Simulation summary

CrFe3Pd6 (P21/m) by DFT-r2SCAN -> maximum ρλ over the transport axes 27.1 ×10⁻¹⁶ Ω m², degree of transport spin polarisation 71 %
Y2Co2Si (yttrium cobalt silicide) (C2/c) by DFT-r2SCAN -> net magnetization 0.00 μB per atom